Calculated properties

* TiPt (space group Cmcm): r2SCAN magnetization M 0.00 μ_B/atom